First-principles data

magnesium scandium oxide (MgSc$_2$O$_4$) [Fd$\bar{3}$m] by r²SCAN (remark: with most of the surface rearranged) -> Wulff-averaged surface energy 1.41 J/m2, flatness of the Wulff polyhedron 1, Wulff shape elongation 1, particle sphericity from the Wulff construction 0.89, formation energy at a particle size of 5 nm -3.419 eV/atom
Zr$_2$CS (zirconium carbosulfide) [R$\bar{3}$m] by r²SCAN -> Wulff-averaged surface energy 1.37 J/m2, area fraction of the dominant facet family in the Wulff shape 84 %, flatness of the Wulff polyhedron 1.13, Wulff shape elongation 1, particle sphericity from the Wulff construction 0.84, formation energy at a particle size of 5 nm -1.292 eV/atom